Al$_4$CaSrO$_8$ (#44) | derived from diffusion Monte Carlo on cohesion (with LDA's fixed nodes) and from the RPA on formation and cohesion (on r2SCAN's orbitals) | cohesive energy missed by the RPA 0.32 eV atom⁻¹